| Formula | Symmetry | System | Functional | Remark | Result | measured |
|---|---|---|---|---|---|---|
| AlN | P42/mnm | (001) surface, ending in AlN over AlN, from the bulk band edges | HSE06 hybrid DFT | - | surface electron affinity 1.41 eV | AlN (phase not stated): surface electron affinity 1.9 eV (clean surface, approximate) |
| VPtSe₄ | - | substitutional P impurity at the Se site (P_Se) (site 3 of 4) in a sheet, x_P = 3.12% | r2SCAN meta-GGA | doubtful | electron affinity 4.83 eV | - |